{"formula": "K2MnF5·H2O", "sg": "P21/m", "xc": "r2SCAN + spin-orbit coupling", "magnetocrystalline anisotropy energy per unit volume [MJ/m³]": 0.62, "magnetocrystalline anisotropy energy [meV per magnetic atom]": 0.57}
{"formula": "cubic K2MnCl6", "sg": "Fm-3m", "xc": "r2SCAN + spin-orbit coupling", "magnetocrystalline anisotropy energy per unit volume [MJ/m³]": -0.0079, "magnetocrystalline anisotropy energy [meV per magnetic atom]": -0.011}